Calculated properties

crystal & space group & theory & result \\
\hline
ZnFeAl2Te6 & P1 & r2SCAN+rVV10 & conventional cell volume 302.6 Å³; number of atoms in the cell 10 \\
Ba$_2$SnS$_4$ & P2$_1$/m, monoclinic & PET-OMat-S (machine-learned potential) & cell volume 433.1 Å³; number of atoms in the cell 14; volume per atom 30.94 Å³ \\